Computed values

## In$_{3}$Ir(BO$_{3}$)$_{4}$ [P-1, #2]
DFT-r2SCAN results
total spin moment: 0.00 μB per formula unit

## Sr4CoTaO8 [Cmmm, No. 65]
DFT-r2SCAN results
total spin moment: 0.00 μB per formula unit

## MnFe$_{2}$Ga [Fm-3m, #225]
PBEsol+SOC results
remark: not the ground state
total spin moment: 2.05 μB per formula unit

## RbTl2I3 [Fmmm]
DFT-PBE results
total spin moment: 0.00 μB per formula unit